Simulation summary

According to RPBE, Fe2(SeO3)3 in P63/m has a unit-cell volume of 464.2 Å³ and a number of formula units Z of 2. According to rev-vdW-DF2, gold(I) chloride (AuCl) in I41/amd, #141 has a unit cell volume of 402.2 Å³ and a number of formula units Z of 8. At the PET-MAD-S 1.6 (machine-learned potential) level, GaRu in Immm, #71 shows a volume of the conventional unit cell of 114.1 Å³ and a number of atoms in the cell of 8. According to r2SCAN, Sc2Hf4GeSe12 in C2/m has a conventional cell volume (38 atoms) of 983.8 Å³. According to r2SCAN, Hg4Pt in Im-3m, #229 has a unit cell volume (Z = 2) of 248.1 Å³. At the r2SCAN level, indium phosphide (InP) shows a unit cell volume of 205.9 Å³ and a number of formula units Z of 4. According to PBEsol, ZnMgSi2N4 in P21, #4 has a volume of the conventional unit cell of 167.4 Å³ and a number of formula units Z of 2. According to PBE0, cesium perrhenate (CsReO4) in P21/c, #14 has a unit cell volume (Z = 4) of 570.5 Å³. At the r2SCAN level, TiZn2F8 in C2/m, #12 shows a unit cell volume (22 atoms) of 258.9 Å³. According to r2SCAN+D4, Ge2H6BrCl in Cm, #8 has a volume of the unit cell of 337.8 Å³ and a number of formula units Z of 2. At the PBEsol level, PdLi2O3 in C2/m, #12 shows a cell volume of 215.1 Å³ and a number of formula units Z of 4. At the r2SCAN+rVV10 level, BaCu4As2 in R-3m shows a unit cell volume (hexagonal axes) of 369.6 Å³ and a number of formula units Z of 3. According to r2SCAN, WCo5Pt6 in Cmmm has a cell volume V of 328.8 Å³ and a number of formula units Z of 2. At the r2SCAN level, In2Si in Fm-3m shows a cell volume of 302.3 Å³ and a number of atoms in the cell of 12. At the PBE+U level, NiMnBa4O6 in Cc, #9 shows a unit-cell volume of 864.0 Å³ and a number of atoms in the cell of 48. At the r2SCAN level, Re6La4O19 in I23, #197 shows a unit-cell volume (58 atoms) of 742.4 Å³. According to r2SCAN+U, Ti3GaO6 in Pna21, #33 has a conventional cell volume (Z = 4) of 444.0 Å³. According to r2SCAN, Ga2CuLu in Cmcm, #63 has a cell volume V (Z = 4) of 269.1 Å³ and a volume per atom of 16.82 Å³. At the r2SCAN level, ordered CaPd2Ga0.5Al1.5 in P-4m2, #115 shows a unit-cell volume (10 atoms) of 188.9 Å³ and a volume per atom of 18.89 Å³. According to PBEsol, Sc3IrZn2 in P4/mmm has a unit cell volume (Z = 1) of 104.3 Å³ and a volume per atom of 17.38 Å³. According to MACE-MPA-0+D3(BJ) (machine-learned potential), BiYBa2O6 in P4/mmm, #123 has a unit cell volume of 162.3 Å³, a number of formula units Z of 1 and a volume per atom of 16.23 Å³. According to r2SCAN+SOC, PtGeS in P213, #198 has a volume of the unit cell (Z = 4) of 205.0 Å³. At the PBEsol level, Zr3C2N in I4/mmm shows a cell volume of 149.1 Å³ and a number of atoms in the cell of 12. At the PBEsol level, LaN2 in Fm-3m shows a unit cell volume (12 atoms) of 190.4 Å³. At the r2SCAN+rVV10 level, LiSbS2 in C2/m shows a cell volume V of 351.4 Å³ and a number of formula units Z of 4. At the rigid-ion Morse (force field) level, Li2SiO3 in Cmc21 shows a conventional cell volume (24 atoms) of 240.5 Å³ and a volume per atom of 10.02 Å³. At the r2SCAN level, InMo24Si7 in Im-3, #204 shows a unit cell volume of 947.8 Å³ and a number of formula units Z of 2. At the r2SCAN level, Al2CuAg in P-6m2, #187 shows a conventional cell volume of 59.44 Å³ and a number of formula units Z of 1. According to LDA, CuCoZr4 in P4/mcc, #124 has a unit cell volume of 209.5 Å³, a number of atoms in the cell of 12 and a volume per atom of 17.46 Å³. According to PBEsol, YLa3O4F4 in I4mm, #107 has a cell volume of 361.5 Å³ and a number of atoms in the cell of 24. According to PET-OMAD-S (machine-learned potential), Al2YLaO6 in I-42m, #121 has a conventional cell volume of 210.7 Å³ and a number of atoms in the cell of 20. According to rev-vdW-DF2, Hg3TeI in C2/m, #12 has a conventional cell volume of 679.8 Å³ and a number of atoms in the cell of 20.